DFT results

SevenNet-0 (machine-learned potential) predicts that SrCaAg₂F₈ [I422] has a conventional cell volume of 365.1 Å³ and a number of formula units Z of 2.